First-principles data

Zn2SnSe4 (I-42m) | GW (G0W0@HSE06) | computed band gap 2.18 eV
Sc₄CoBi (C2/c) | r²SCAN | site moments (Co) -0.16 μB
Os(0001)–Mo₂N(001) interface | r2SCAN+rVV10 | work of separation 4.27 J/m² | work of adhesion (at most twice the metal's surface energy) 4.27 J/m² | contact angle 80.2 degrees | spacing 2.20 Å
Y₂CN₂O₂ (P6₃/mmc) | LAK | computed band gap 4.18 eV